ScNi4Zn (F-43m) was studied in r²SCAN, where its real part of the dielectric constant at a wavelength of 633 nm equals -15 and its dielectric loss factor ε″ at 633 nm wavelength equals 16.

Ti6RhSb2 (P-62m) was studied in r²SCAN, where its real part of the dielectric constant at a wavelength of 633 nm equals -1.6 and its dielectric loss factor ε″ at 633 nm wavelength equals 21.

Within r²SCAN, Ag2InGa6 (C2/m) is found to have a real part of the dielectric constant at a wavelength of 633 nm of -33 and a dielectric loss factor ε″ at 633 nm wavelength of 33.

Within r²SCAN, SrMgPd2Ga2 (P-3m1) is found to have a real part of the dielectric constant at a wavelength of 633 nm of -6.1 and a dielectric loss factor ε″ at 633 nm wavelength of 15.

Pd8GeP2 (C2/m) was studied in r²SCAN, where its real part of the dielectric constant at a wavelength of 633 nm equals -1.9 and its dielectric loss factor ε″ at 633 nm wavelength equals 19.

Nb2IrB2 (Immm) was studied in r²SCAN, where its real part of the dielectric constant at a wavelength of 633 nm equals 0.11 and its dielectric loss factor ε″ at 633 nm wavelength equals 25.

Ba2AgAl4Si3 (P-4m2) was studied in r²SCAN, where its real part of the dielectric constant at a wavelength of 633 nm equals 1.5 and its dielectric loss factor ε″ at 633 nm wavelength equals 20.

Sc8P4S3 (C2/m) was studied in r²SCAN, where its real part of the dielectric constant at a wavelength of 633 nm equals 2.9 and its dielectric loss factor ε″ at 633 nm wavelength equals 5.1.

Y2CuAuGe2 (P3m1) was studied in r²SCAN, where its real part of the dielectric constant at a wavelength of 633 nm equals 6.2 and its dielectric loss factor ε″ at 633 nm wavelength equals 42.

BaPdIn (C2/m) was studied in r²SCAN, where its real part of the dielectric constant at a wavelength of 633 nm equals -5.4 and its dielectric loss factor ε″ at 633 nm wavelength equals 11.

La2AgAu3Sn4 (P-4m2) was studied in r²SCAN, where its real part of the dielectric constant at a wavelength of 633 nm equals -0.10 and its dielectric loss factor ε″ at 633 nm wavelength equals 21.

Ca3Ag5 (P-62m) was studied in r²SCAN, where its real part of the dielectric constant at a wavelength of 633 nm equals -13 and its dielectric loss factor ε″ at 633 nm wavelength equals 7.5.

Within r²SCAN, CaIr4As12 (Im-3) is found to have a real part of the dielectric constant at a wavelength of 633 nm of 23 and a dielectric loss factor ε″ at 633 nm wavelength of 5.0.

CuCoTiS4 (Imma) was studied in r²SCAN, where its real part of the dielectric constant at a wavelength of 633 nm equals 11 and its dielectric loss factor ε″ at 633 nm wavelength equals 14.

Ca2PdAl6 (P-3m1) was studied in r²SCAN, where its real part of the dielectric constant at a wavelength of 633 nm equals -7.3 and its dielectric loss factor ε″ at 633 nm wavelength equals 17.

NiPt2Cu (P4/mmm) was studied in r²SCAN, where its real part of the dielectric constant at a wavelength of 633 nm equals -13 and its dielectric loss factor ε″ at 633 nm wavelength equals 22.